Simulation summary

InSbSe3 [P21/m]
functional: r2SCAN+rVV10
net magnetic moment: 0.00 μB/formula unit

TaRe3Co8B4 [Pm]
functional: r²SCAN
net magnetic moment: 0.00 μB/formula unit

GaB [Cccm]
functional: r²SCAN
net magnetic moment: 0.00 μB/formula unit

MnFe3Pt2Ni2 [Amm2]
functional: GGA-PBE
remark: another spin order may be lower
net magnetic moment: 13.50 μB/formula unit

ErPtSb [F-43m]
functional: DFT-LDA
remark: other calculations of this phase find no net moment
net magnetic moment: 2.83 μB/formula unit

uranium tetrafluoride oxide [R3m]
functional: r2SCAN+rVV10
net magnetic moment: 0.00 μB/formula unit

Cs4CrP3 [I4/m]
functional: r2SCAN+rVV10
net magnetic moment: 2.0 μB/formula unit

YIn3O6 [Ibca]
functional: r²SCAN
net magnetic moment: 0.00 μB/formula unit